DFT results

We ran LDA on HgTa<sub>2</sub>O<sub>6</sub> (space group Imm2) and found that its volume of the unit cell (Z = 2) is 229.4 Å³.
We ran MACE-MPA-0 (machine-learned potential) on HfZr<sub>3</sub>Cr<sub>2</sub>N<sub>6</sub> (space group P-3m1) and found that its volume of the unit cell (12 atoms) is 136.4 Å³.
We ran HSE on Hg<sub>2</sub>Cd<sub>5</sub>S<sub>4</sub>Se<sub>3</sub> (space group R3m) and found that its cell volume V (hexagonal axes) is 1140 Å³ and its number of formula units Z is 3.
When Li<sub>4</sub>Mg<sub>2</sub>P<sub>2</sub>Te (space group P3m1) is calculated with r²SCANh, the cell volume (9 atoms) is 173.3 Å³.
We ran LDA on B4As3N (space group P-43m) and found that its unit cell volume (8 atoms) is 88.68 Å³ and its volume per atom is 11.09 Å³.
When PdPtZn<sub>10</sub> (space group C2/m) is calculated with BEEF-vdW, the unit cell volume (Z = 2) is 358.4 Å³ and the volume per atom is 14.93 Å³.
When BaSr<sub>2</sub>O<sub>3</sub> (space group Immm) is calculated with HSE, the cell volume V (Z = 2) is 232.8 Å³.
We ran PET-MAD-S 1.6 (machine-learned potential) on Ba<sub>2</sub>PbGeF<sub>12</sub> (space group C2/m) and found that its unit cell volume (32 atoms) is 475.7 Å³.
When CaHg<sub>2</sub>Se<sub>2</sub>S (space group Cmc2<sub>1</sub>) is calculated with r²SCAN+rVV10, the cell volume is 710.2 Å³, the number of atoms in the cell is 24 and the volume per atom is 29.59 Å³.
We ran TPSS on WInO4 (space group Cmmm) and found that its cell volume V (Z = 2) is 148.8 Å³.
We ran GGA-PBEsol on IrFeSb5Te (space group C2/m, no. 12) and found that its cell volume V is 767.0 Å³, its number of formula units Z is 4 and its volume per atom is 23.97 Å³.
When OsGaAl (space group P3<sub>1</sub>12) is calculated with HSEsol, the unit cell volume is 122.6 Å³, the number of atoms in the cell is 9 and the volume per atom is 13.62 Å³.
When InMnO<sub>3</sub> (space group P6<sub>3</sub>/mmc) is calculated with MACE-MPA-0 (machine-learned potential) (remark: not the ground state), the cell volume V is 122.1 Å³, the number of formula units Z is 2 and the volume per atom is 12.21 Å³.
When ZrTa<sub>2</sub>GaC<sub>2</sub> (space group P6<sub>3</sub>mc) is calculated with GGA-PBEsol, the unit cell volume (12 atoms) is 164.5 Å³.
When Cu<sub>3</sub>VSe<sub>4</sub> (copper vanadium selenide) (space group P-43m) is calculated with r²SCAN+rVV10, the cell volume V (Z = 1) is 169.4 Å³.
When BiInO<sub>3</sub> (bismuth indate) (space group Pna2<sub>1</sub>) is calculated with r²SCAN, the unit cell volume is 283.0 Å³ and the number of formula units Z is 4.